V6Mo5Pd (Immm)
functional: r2SCAN
states at the Fermi level: 0.52 per eV per atom

Sr₂GaSi₂ (C2/m)
functional: r2SCAN
states at the Fermi level: 0.36 per eV per atom